Simulation summary

PET-MAD, on a structure that it relaxed and DFT didn't gives the (110) surface of Nb5As4 [I4/m] an adsorption energy of H by a learned potential, which relaxed the structure of -0.17 eV.